{"formula": "tetragonal Mg-Hf-Mo compound MgHf3Mo", "sg": "P4/nmm, #129", "xc": "r²SCAN", "computed energy gap [eV]": 0.00}
{"formula": "MoCl3", "sg": "Pm-3m", "case": "at 1 GPa", "xc": "SCAN", "computed energy gap [eV]": 0.00}
{"formula": "monoclinic Cu2Mg(PO4)2", "sg": "P21/c, #14", "xc": "HSE06", "computed energy gap [eV]": 3.97}
{"formula": "BaTa2Sb2O11", "sg": "Cm", "xc": "vdW-DF-cx", "computed energy gap [eV]": 2.53}